monoclinic Cs2HgSnS4 (C2) was studied in HSE06, where its cell volume (Z = 2) equals 532.9 Å³.
rhombohedral Mg4Rh3Ni (R-3m) was studied in PET-OMat-S (machine-learned potential), where its cell volume (hexagonal axes) equals 357.5 Å³, its number of formula units Z equals 3 and its volume per atom equals 14.90 Å³.
orthorhombic CoAlB (Pmmm) was studied in r2SCAN, where its cell volume equals 115.8 Å³ and its number of formula units Z equals 4.
Within r2SCAN+D3(BJ), triclinic C4H8N10O8 (P-1) is found to have a cell volume of 283.8 Å³, a number of formula units Z of 1 and a volume per atom of 9.460 Å³.
rhombohedral BiInAs2 (R3m) was studied in PET-OMAD-S (machine-learned potential), where its cell volume (hexagonal axes) equals 294.8 Å³ and its number of atoms in the cell equals 12.
Within r2SCAN, Heusler Ni2MnSb (Fm-3m) is found to have a cell volume of 219.2 Å³ and a number of formula units Z of 4.
NeSn2O2 (I4/mmm) was studied in r2SCAN+rVV10, where its cell volume (Z = 2) equals 212.7 Å³.
AlPTeSe3 (P1) was studied in PBEsol+D3, where its cell volume equals 157.2 Å³ and its number of atoms in the cell equals 6.
Within PBEsol, hexagonal CdHg2 (P6/mmm) is found to have a cell volume of 68.48 Å³ and a number of atoms in the cell of 3.
rhombohedral K3RbBeAs2 (R3m) was studied in PBEsol, where its cell volume (hexagonal axes) equals 722.2 Å³ and its number of atoms in the cell equals 21.
Within r2SCAN, Ta4GaC2 (Cmcm) is found to have a cell volume of 383.6 Å³, a number of formula units Z of 4 and a volume per atom of 13.70 Å³.
AuAg2Cu2In7 (P2) was studied in PBEsol, where its cell volume (12 atoms) equals 238.5 Å³ and its volume per atom equals 19.88 Å³.
Within PET-MAD-S 1.6 (machine-learned potential), trigonal SrCaAu2Ga2 (P-3m1) is found to have a cell volume of 140.7 Å³ and a number of formula units Z of 1.
Within PET-OMAD-S (machine-learned potential), monoclinic ordered WAl0.5In0.5Se4 (Cm) is found to have a cell volume (24 atoms) of 526.4 Å³ and a volume per atom of 21.93 Å³.
triclinic Sn2BiF (P1) was studied in r2SCAN+rVV10, where its cell volume equals 2255 Å³ and its number of atoms in the cell equals 80.
Within r2SCAN+rVV10, triclinic C10H12INO6S (P1) is found to have a cell volume of 615.7 Å³ and a number of atoms in the cell of 62.